Computed values

Pb2OF2 (P4_2/nmc) was studied in r2SCAN, where its E_hull equals 0.0 meV/atom, its cohesive energy (E_coh) equals 4.09 eV atom⁻¹, its density equals 8.08 g/cm³ and its formation energy with SOC equals -1.925 eV atom⁻¹. Experimentally, it has a density of 8.16 g/cm³ (single crystal, measured density).
MgIn5Se8 (F-43m) was studied in r2SCAN+rVV10, where its mean atoms-in-molecules (AIM) charge on Mg equals 1.65 e, its mean atoms-in-molecules (AIM) charge on In equals 1.19 e and its mean atoms-in-molecules (AIM) charge on Se equals -0.95 e.
Within r2SCAN, the (010) Ba4Ag3Ga surface (Pmm2) (terminated by Ba2AgGa over Ba2Ag2) is found to have a work function Φ of 2.5 eV.
NbPt4Be3 (P4/mmm) was studied in r2SCAN, where its lightness (L*) equals 79, its CIELAB a* equals 1, its b* value equals 4 and its chroma in the CIE L*a*b* colour space equals 4.
Within r2SCAN+U+rVV10, AgFe2Br6Cl2 (P-1) is found to have an enthalpy of formation of -0.6 eV atom⁻¹.
Within r2SCAN, Ta3GaN (Cmcm) is found to have an interband imaginary permittivity ε″ at 3 eV of 17 and an interband imaginary permittivity ε″ at 5 eV of 9.0.
amorphous Ge44Sb14Te31Se11 was studied in r2SCAN+rVV10 (remark: a learned potential made the glass), where its harmonic specific heat at 500 K equals 0.253 J g⁻¹ K⁻¹ and its harmonic specific heat at 600 K equals 0.254 J g⁻¹ K⁻¹.
ordered Cd0.5Mg0.5S (I-42d) was studied in PBEsol, where its electron effective mass equals 0.21 mₑ.
Within r2SCAN, RhCu8 (I4/mmm) is found to have a ħω_p of 5.9 eV, an rms Fermi velocity of 0.63 ×10⁶ m/s, a spin-summed Fermi-level DOS of 0.39 per eV per atom, an electron-phonon coupling strength of 0.13, a transport e-ph coupling strength (λtr) of 0.14 and a median phonon energy weighted by α_tr²F(ω)/ω of 18 meV.
Within r2SCAN, La2ZrRh4Sb3 (P-4m2) is found to have a mean atomic volume of 22 Å³ per atom.
Within HSE06, ordered RaZr0.75Ti0.25O3 (P4/mmm) is found to have a computed bandgap energy of 3.3 eV.
Within r2SCAN with HSE06 band edges, molybdenum substituting for vanadium in Ba5V3O12F (P6_3/m) is found to have a full width at half maximum of the emission band at 300 K for hole capture at charge 0 of 0.77 eV.
PaMnFeP2 (I-4m2) was studied in r2SCAN, where its mean atomic volume equals 14 Å³ per atom.
Within r2SCAN, PdPtTeO6 (P-31c) (at 300 K) is found to have a phonon thermal conductivity in the a direction inside one 100 nm grain of 10 W/mK, an intragrain lattice thermal conductivity along b for a grain size of 100 nm of 10 W/mK and a c-axis κph within one 100 nm crystallite of 5.0 W/mK.
Cs2Hg2SnBr4 (I4/mmm) was studied in r2SCAN+rVV10, where its plasma energy equals 0.76 eV, its rms Fermi velocity ⟨v_F²⟩^(1/2) equals 5.01 ×10⁵ m/s, its interconnect figure of merit ρλ equals 471 ×10⁻¹⁶ Ω m², its min. plasma freq. equals 0.34 eV, its largest intraband plasma frequency equals 1.23 eV and its best-axis ρλ equals 200 ×10⁻¹⁶ Ω m².
Y2NiRuGa4 (Amm2) was studied in r2SCAN, where its lightness (L*) equals 77, its CIELAB a* equals 0.00, its b* value equals 6 and its chroma in the CIE L*a*b* colour space equals 6.
Within r2SCAN+rVV10, BaSbSe2F (P4/nmm) is found to have an enthalpy of formation of -1.9 eV atom⁻¹.
Within r2SCAN, Cs3RbCd2Ge2 (Pm) is found to have an E_hull of 3 meV/atom, a cohesive energy (E_coh) of 1.79 eV atom⁻¹ and a density of 4.36 g/cm³.
Within r2SCAN, Nb6FeNi (Pm-3) is found to have an enthalpy of formation of 0.0 eV atom⁻¹.
Within PBEsol+DMFT, BeMnO2 (I-42d) (on the lattice of BeMgO2) is found to have a max. long-lived d moment (PM state) of 4.783 μ_B and a largest unscreened (instantaneous) d-shell local moment of 4.806 μ_B.
TaNi5 (Cmmm) (-2.25% biaxial strain in the (001) plane) was studied in PBEsol, where its mean atomic volume equals 11 Å³ per atom.
Bi2Sn2Se5 (P-3m1) was studied in HSE06 + spin-orbit coupling, where its intrinsic a-axis thermopower at 600 K equals 50 μV/K, its undoped thermopower at 300 K with ∇T along c equals 264 μV/K, its undoped thermopower at 600 K with ∇T along c equals 286 μV/K and its undoped thermopower at 900 K with ∇T along c equals 283 μV/K.
Within r2SCAN+U, MnV2O6 (C2/c) is found to have a root-mean-square displacement of manganese atoms along a at 298 K of 0.089 Å, a root-mean-square displacement of manganese atoms along b at 298 K of 0.118 Å, an rms displacement of Mn along c at 298 K of 0.099 Å, a root-mean-square displacement of vanadium atoms along a at 298 K of 0.091 Å, a root-mean-square displacement of vanadium atoms along b at 298 K of 0.131 Å and an rms displacement of V along c at 298 K of 0.086 Å.
Within r2SCAN, Pd3Ag4Au4 (Amm2) is found to have a plasma energy of 5.13 eV, an rms Fermi velocity ⟨v_F²⟩^(1/2) of 7.74 ×10⁵ m/s, an interconnect figure of merit ρλ of 15.4 ×10⁻¹⁶ Ω m², a min. plasma freq. of 4.44 eV, a largest intraband plasma frequency of 5.44 eV and a best-axis ρλ of 14.1 ×10⁻¹⁶ Ω m².